Calculations on La<sub>2</sub>AlGe<sub>2</sub> (Amm2) with r²SCAN yield a mass density of 5.97 g cm⁻³, an E<sub>hull</sub> (compound itself excluded from the hull) of 20 meV atom⁻¹, a cohesive energy of 4.68 eV per atom and a D(E<sub>F</sub>) of 0.40 per eV per atom. Calculations on Hf<sub>2</sub>NiIr<sub>5</sub> (P4/mmm) with r²SCAN yield a mass density of 19.14 g cm⁻³, a cohesive energy of 7.41 eV per atom and a D(E<sub>F</sub>) of 0.602 per eV per atom. With GGA-PBE, we obtain for Tb<sub>3</sub>O<sub>4</sub>I (Cmcm) a mass density of 7.51 g cm⁻³ and an E<sub>hull</sub> (compound itself excluded from the hull) of 14 meV atom⁻¹. With r²SCAN, we obtain for LuAlSi (Cmcm) a mass density of 6.94 g cm⁻³, an E<sub>hull</sub> (compound itself excluded from the hull) of -7 meV atom⁻¹, a cohesive energy of 4.82 eV per atom and a D(E<sub>F</sub>) of 0.26 per eV per atom. Calculations on Fe(IO<sub>3</sub>)<sub>3</sub> (P6<sub>3</sub>) with r²SCAN yield a mass density of 5.05 g cm⁻³, an E<sub>hull</sub> (compound itself excluded from the hull) of 30 meV atom⁻¹ and a cohesive energy of 3.13 eV per atom. In experiments on Fe(IO3)3 (phase not stated), the density is 4.8 g/cm³ (293 K). Calculations on LuZrNS<sub>2</sub> (P4/nmm) with HSE yield a mass density of 6.00 g cm⁻³ and an E<sub>hull</sub> (compound itself excluded from the hull) of 222 meV atom⁻¹. Calculations on RbFeTe<sub>2</sub>O<sub>8</sub> (C2/m) with r²SCAN+U yield a mass density of 4.32 g cm⁻³ and an E<sub>hull</sub> (compound itself excluded from the hull) of 135 meV atom⁻¹. Calculations on LiWN<sub>2</sub> (P6<sub>3</sub>/mmc) with r²SCAN yield a mass density of 9.46 g cm⁻³, a cohesive energy of 5.47 eV per atom and a D(E<sub>F</sub>) of 0.44 per eV per atom.